First-principles data

According to PBEsol, RbZnInCl₆ (space group P312) has a conduction-band effective mass of 0.65 mₑ.
At the PBEsol level, Nd₂CuGa₃ (space group Imm2) shows an average volume per atom of 21.3 Å^3/atom.
At the r2SCAN+rVV10 shifted to the HSE06 gap level, K3In3SnS8 (space group R-3m) shows a computed absorption onset relative to the band gap of 0.61 eV, a direct absorption onset at α = 10 μm⁻¹ of 4.07 eV, an optical absorption coefficient for vertical transitions at a wavelength of 589 nm of 0.00 per μm and an ideal solar conversion efficiency of a 0.5 micron thick PV cell without phonon-assisted absorption of 5.2 %.
At the LDA level, MgCd₃SeSTe₂ (space group Pm) shows an E_form of -0.61 eV per atom.
At the r2SCAN+SOC level, Ti substituting for Zr (13-fold site) in Zr5Ru (space group C2/m) (1 in 30) shows a substitutional energy of 0.24 eV.
At the PBEsol level, NaMgAsI₆ (space group P312) shows a lowest ω_opt(Γ) (< 0 if imaginary) of 28.24 1/cm, a direction-averaged optical dielectric constant of 5.610, an orientationally averaged refractive index in the long-wavelength limit of 2.369 and a refractive index difference n_e − n_o of -0.219.
At the r2SCAN with HSE06 band edges level, the point defect Nd_Mo in β-RbNdMo₂O₈ (in the growth limit that most favours this defect) shows a formation energy for E_F in the middle of the band gap of 4.14 eV.
According to r2SCAN+rVV10, SiB₃(110) [Imma] with an Ar(111) [Fm3̄m] overlayer has a work per unit area to separate the interface into two free surfaces of 0.172 J/m^2, a minimum distance across the interface d_min of 3.28 Å and a dipole potential step across the interface of -0.280 eV.
According to r2SCAN, Ag₁₄InBi (space group P4/mmm) has an average volume per atom of 18.4 Å^3/atom.
According to r2SCAN, Mg₂AgAlTe₄ (space group I4̄2m) (ε_biax = -1.5% in the (100) plane) has a computed band gap of 2.31 eV.
According to HSE06, YScTiO₅ (space group Pnma) has a magnetic moment per atom of 0.00 μ_B/atom.
At the r2SCAN shifted to the HSE06 gap level, Cs₂PaF₇ (space group C2/c) shows a direct absorption onset at α = 1 μm⁻¹ of 6.42 eV, a computed absorption onset relative to the band gap of 0.14 eV, a direct absorption onset at α = 10 μm⁻¹ of 6.61 eV, an optical absorption coefficient for vertical transitions at a wavelength of 589 nm of 0.00 per μm and an ideal solar conversion efficiency of a 0.5 micron thick PV cell without phonon-assisted absorption of 0.0 %.